Simulation summary

Au2I5Br (space group #1) by r²SCAN+rVV10 → total magnetic moment 0.00 μB per formula unit
K4Br3Cl (space group Pm-3m) by r²SCAN+rVV10 → total magnetic moment 0.00 μB per formula unit
Rb3Sc8S12 (space group #12) by r²SCAN → total magnetic moment 0.00 μB per formula unit
TiWCo4 (space group #187) by LDA (remark: another spin order may be lower) → total magnetic moment 1.82 μB per formula unit
VMn7N2 (space group #123) by r²SCAN (remark: doubtful; another spin order may be lower) → total magnetic moment 17.44 μB per formula unit
VO(AsO4) (space group #9) by r²SCAN+U → total magnetic moment 0.00 μB per formula unit
Sc2Se2S (space group #12) by r²SCAN → total magnetic moment 0.00 μB per formula unit
Sc2Mn2C3 (space group #12) by r²SCAN → total magnetic moment 0.00 μB per formula unit
HoRuGe (space group #62) by GGA-PBE (remark: 4f moments left out) → total magnetic moment 0.00 μB per formula unit
Na2CaPuSe4 (space group #10) by r²SCAN+rVV10 → total magnetic moment 0.00 μB per formula unit
SrCaMn2O6 (space group #121) by r²SCAN+U → total magnetic moment 0.00 μB per formula unit
Ba2Cu2ThS5 (space group #12) by r²SCAN+rVV10 → total magnetic moment 0.00 μB per formula unit
CoMnBr4 (space group #12) by r²SCAN+U+rVV10 → total magnetic moment 0.00 μB per formula unit
Fe3Ir2 (space group #164) by r²SCAN → total magnetic moment 2.88 μB per formula unit
Ca3SnSe4 (space group #166) by r²SCAN+rVV10 → total magnetic moment 0.00 μB per formula unit
CaBe31Te32 (space group #215) by r²SCAN → total magnetic moment 0.00 μB per formula unit
MgSi2Se5 (space group #119) by r²SCAN+rVV10 → total magnetic moment 0.00 μB per formula unit
LiCrTe2 (space group #164) by vdW-DF-cx (remark: other calculations of this phase find no net moment) → total magnetic moment 3.00 μB per formula unit
La5Y3O12 (space group #6) by HSE → total magnetic moment 0.00 μB per formula unit
Sr2PtGe (space group Cmcm) by GGA-PBE → total magnetic moment 0.00 μB per formula unit
K2NiO2 (space group #139) by WC (remark: other calculations of this phase find no net moment) → total magnetic moment 2.0 μB per formula unit
La3Co2Ga2 (space group #71) by r²SCAN → total magnetic moment 0.00 μB per formula unit
NiGeO3 (space group #12) by r²SCAN+U → total magnetic moment 0.00 μB per formula unit
MnPd3 (space group #194) by r²SCAN+rVV10 → total magnetic moment 5.05 μB per formula unit
Li2CuP (space group #216) by r²SCAN → total magnetic moment 0.00 μB per formula unit
AgAl5Se4S4 (space group #216) by HSE → total magnetic moment 0.00 μB per formula unit
MgVPBr (space group #25) by GGA-PBEsol (remark: another spin order may be lower) → total magnetic moment 2.99 μB per formula unit
CuBO2 (space group #166) by r²SCAN+U → total magnetic moment 0.00 μB per formula unit
InGe3N3 (space group C2/c) by r²SCAN → total magnetic moment 0.00 μB per formula unit
Cs2UI6 (space group #225) by r²SCAN+U → total magnetic moment 0.00 μB per formula unit
Mn3Pd2 (space group Immm) by r²SCAN → total magnetic moment 0.00 μB per formula unit
Ni2Rh3 (space group #12) by r²SCAN → total magnetic moment 0.00 μB per formula unit